Calculated properties

AlAs4Ga2In (P3m1, #156) by HSE → lowest optical phonon at the zone centre (negative if imaginary) 43.91 cm⁻¹
BaCu2Mg2 (I4/mmm, #139), uniaxially strained by +0.75% along [001] by SG4 → lowest optical phonon at the zone centre (negative if imaginary) 97.73 cm⁻¹
Cu2LaLuO2Se2 (P4mm, #99) by MACE-MPA-0 (machine-learned potential) → lowest optical phonon at the zone centre (negative if imaginary) 25.96 cm⁻¹
BiBrSe (P21/m, #11) by rVV10 → lowest optical phonon at the zone centre (negative if imaginary) 27.08 cm⁻¹
Sr2AlO3H (I4mm), at 3 GPa by GGA-PBEsol → lowest optical phonon at the zone centre (negative if imaginary) 135.9 cm⁻¹, mean electronic relative permittivity 3.916, long-wavelength refractive index (mean over directions) 1.979, birefringence (extraordinary less ordinary index) 0.032
Au4PdSn (C2/m, #12) by HSE → lowest optical phonon at the zone centre (negative if imaginary) 50.94 cm⁻¹
Bi2CdCs2Sr (P-4m2, #115) by GGA-PBEsol → lowest optical phonon at the zone centre (negative if imaginary) 38.78 cm⁻¹
HgMgTe3Zn (Cm, #8) by GGA-PBEsol → lowest optical phonon at the zone centre (negative if imaginary) 30.12 cm⁻¹
In7Sn2 (P-31m) by HSE12s → lowest optical phonon at the zone centre (negative if imaginary) 31.72 cm⁻¹
GdKTe2 (R-3m, #166) by GGA-PBEsol → lowest optical phonon at the zone centre (negative if imaginary) 88.38 cm⁻¹
GaHK (R-3m, #166) by MACE-MPA-0 (machine-learned potential) → lowest optical phonon at the zone centre (negative if imaginary) 110.1 cm⁻¹
S5SeSr6 (C2/m, #12), (001) in-plane biaxial strain of +0.75% by HSE → lowest optical phonon at the zone centre (negative if imaginary) 93.90 cm⁻¹
Al3O10ScSi2 (Pnn2, #34) by r²SCAN → lowest optical phonon at the zone centre (negative if imaginary) -78.15 cm⁻¹, mean electronic relative permittivity 2.815, long-wavelength refractive index (mean over directions) 1.678
Ag3SSe3Ta (R3m, #160) by r²SCAN → lowest optical phonon at the zone centre (negative if imaginary) 35.86 cm⁻¹, mean electronic relative permittivity 4.854, long-wavelength refractive index (mean over directions) 2.203, birefringence (extraordinary less ordinary index) 0.026
CaLi2SSiTe3 (Cm, #8) by HSE → lowest optical phonon at the zone centre (negative if imaginary) 63.73 cm⁻¹
GaInPSb (P3m1, #156) by PBEsol+D3 → lowest optical phonon at the zone centre (negative if imaginary) 40.01 cm⁻¹
Cu4ScY3 (P4/mmm, #123) by PET-OMat-S (machine-learned potential) → lowest optical phonon at the zone centre (negative if imaginary) 57.87 cm⁻¹
GaNbO4 (C2/m, #12), (001) in-plane biaxial strain of -1.5% by GGA-PBEsol → lowest optical phonon at the zone centre (negative if imaginary) 112.8 cm⁻¹, mean electronic relative permittivity 4.544, long-wavelength refractive index (mean over directions) 2.132
AlBaGeSr (Amm2, #38) by PET-OMat-S (machine-learned potential) → lowest optical phonon at the zone centre (negative if imaginary) 77.39 cm⁻¹
Mg5Se3Te2 (R3m, #160) by GGA-PBEsol → lowest optical phonon at the zone centre (negative if imaginary) 26.32 cm⁻¹, mean electronic relative permittivity 5.191, long-wavelength refractive index (mean over directions) 2.278
BiGaO4 (Cmmm, #65), [100]–[001] shear strain: +2.25% by BEEF-vdW (remark: doubtful) → lowest optical phonon at the zone centre (negative if imaginary) 86.74 cm⁻¹
MoV2W (Fm-3m, #225) by HSE → lowest optical phonon at the zone centre (negative if imaginary) 197.5 cm⁻¹
BiIn4 (P-3m1, #164), uniaxially strained by +1.6% along [1-100] by MACE-MPA-0 (machine-learned potential) → lowest optical phonon at the zone centre (negative if imaginary) 10.13 cm⁻¹
Ag5Al (P4/mmm, #123) by vdW-DF-C09 → lowest optical phonon at the zone centre (negative if imaginary) 66.58 cm⁻¹